Task: estimate the r²SCAN+rVV10 result for C7H9NO2 (P-1).
Answer: energy above hull 190 meV/atom, cohesive energy 4.76 eV/atom and density 1.50 g/cm³

Task: estimate the DFT (r2SCAN) result for orthorhombic Ag4Ce3Ge4 (Immm) (remark: One compound that might be among its lowest competing phases, Ce11Ag12Ge16 (structure by analogy, space group Immm, with 39 atoms in its primitive cell), went uncalculated, so the energy above the hull may be too low).
Answer: energy above hull 0.0 meV/atom